At the DFT-PBEsol level, Ba2Sn2S5O (I4/mmm) shows a cell volume V (Z = 2) of 462.7 Å³.
According to r²SCAN+D3(BJ)-ATM+SOC, Al2C2Ti3V (P3m1) has a cell volume V (8 atoms) of 105.2 Å³ and a volume per atom of 13.15 Å³.
At the MACE-MPA-0 (machine-learned potential) level, KNbSe3 (R3m) shows a cell volume V (hexagonal axes) of 423.3 Å³ and a number of atoms in the cell of 15.
According to PET-OMat-S (machine-learned potential), uranium oxyselenide (P4/nmm) has a cell volume V of 106.3 Å³ and a number of atoms in the cell of 6.
At the DFT-PBEsol level, SnZr3 (Pm-3m) shows a cell volume V of 86.09 Å³ and a number of formula units Z of 1.
At the PET-MAD-S 1.6 (machine-learned potential) level, InSc2Se (R-3m) shows a cell volume V (hexagonal axes, 12 atoms) of 269.4 Å³ and a volume per atom of 22.45 Å³.
At the DFT-r2SCAN level, strontium hexaboride (Pm-3m) shows a cell volume V of 73.62 Å³ and a number of atoms in the cell of 7.
According to DFT-HSE06, BiHg2PbSr2 (P3m1) has a cell volume V (Z = 1) of 189.7 Å³.
According to DFT-r2SCAN, gallium (Cmcm) has a cell volume V (4 atoms) of 72.71 Å³.
At the BEEF-vdW level, C4S6 (P21/c) (remark: doubtful: it relaxed to a cell whose proportions differ from the given one's by over 8%) shows a cell volume V (Z = 2) of 460.8 Å³.
At the PET-OMat-S (machine-learned potential) level, C3NbTaTi (Imm2) shows a cell volume V (12 atoms) of 131.8 Å³.
According to MACE-MPA-0 (machine-learned potential), BiGaMg2O6 (R3) has a cell volume V (hexagonal axes, 30 atoms) of 343.6 Å³ and a volume per atom of 11.45 Å³.
At the r²SCAN+U level, AsIrMnO6 (P-31c) shows a cell volume V of 193.1 Å³, a number of formula units Z of 2 and a volume per atom of 10.73 Å³.
At the DFT-PBEsol level, PbS5Zn4 (I4/mmm) shows a cell volume V of 361.4 Å³ and a number of atoms in the cell of 20.
According to optB88-vdW, cubic Laves phase HfV2 has a cell volume V of 391.1 Å³, a number of formula units Z of 8 and a volume per atom of 16.30 Å³.
At the DFT-PBEsol level, Ag3BiSe4 (Fmm2) shows a cell volume V of 874.8 Å³ and a number of atoms in the cell of 32.
At the DFT-HSE06 level, orthorhombic platinum monogermanide shows a cell volume V (Z = 4) of 130.0 Å³.
At the DFT-r2SCAN level, AuPt3Zn8 (I4/mmm) shows a cell volume V (Z = 2) of 417.8 Å³ and a volume per atom of 17.41 Å³.
At the PET-OMAD-S (machine-learned potential) level, LaPd5 (P6/mmm) shows a cell volume V (Z = 1) of 109.1 Å³.
At the r²SCAN+rVV10 level, YSbTe (P4/nmm) shows a cell volume V (Z = 2) of 167.6 Å³.
At the DFT-PBEsol level, Sc2Al3P3S3 (Pmm2) shows a cell volume V (Z = 1) of 256.1 Å³.
At the DFT-r2SCAN level, AgInS4Se2Sn2 (I41/amd) shows a cell volume V (80 atoms) of 1974 Å³ and a volume per atom of 24.67 Å³.
According to HISS, Ti4C3O (Cmmm) has a cell volume V (16 atoms) of 156.1 Å³.
At the PET-OMat-S (machine-learned potential) level, AsCdSeY (R3m) shows a cell volume V (hexagonal axes, 12 atoms) of 387.9 Å³.